B1 scandium monosulfide by a calculation of the electrons' pair interaction (RPA screening on LDA's bands) => Coulomb parameter μ 0.27